DFT-LDA run on CdHgS2 in R3m, #160 finished: volume of the conventional unit cell (hexagonal axes) = 293.5 Å³, number of formula units Z = 3
r2SCAN+U run on Ba2MnFeO6 in Cc, #9 finished: volume of the conventional unit cell = 521.2 Å³, number of atoms in the cell = 40, volume per atom = 13.03 Å³
r²SCAN run on FeF3 in R32, #155 finished: volume of the conventional unit cell (hexagonal axes) = 321.4 Å³, number of atoms in the cell = 24
GGA-PBEsol run on WNi2Si3 in Pmc21 finished: volume of the conventional unit cell (Z = 2) = 152.4 Å³
PET-OMAD-S (machine-learned potential) run on CaMg3O4 in Cmmm, #65 finished: volume of the conventional unit cell (Z = 2) = 167.3 Å³, volume per atom = 10.45 Å³
PET-OMAD-S+D3(BJ) (machine-learned potential) run on Al2SnIBr5 in P1, #1 finished: volume of the conventional unit cell (9 atoms) = 271.5 Å³, volume per atom = 30.17 Å³
HSE run on Ag2HgSnSe4 in I-42m, #121 finished: volume of the conventional unit cell (Z = 2) = 453.5 Å³, volume per atom = 28.34 Å³
GGA-PBEsol run on CsKNaYCl6 in F-43m, #216 finished: volume of the conventional unit cell = 1188 Å³, number of atoms in the cell = 40, volume per atom = 29.71 Å³
r²SCAN run on Tl2CdSiTe4 in I-42m, #121 finished: volume of the conventional unit cell (16 atoms) = 523.4 Å³
r²SCAN run on BiGa2AsO6 in R3, #146 finished: volume of the conventional unit cell (hexagonal axes) = 427.8 Å³, number of atoms in the cell = 30
r2SCAN+rVV10 run on chalcopyrite Ga2SbAs finished: volume of the conventional unit cell = 405.1 Å³, number of formula units Z = 4, volume per atom = 25.32 Å³
GGA-PBEsol run on Sn4GeTe5 in I4 finished: volume of the conventional unit cell (20 atoms) = 603.2 Å³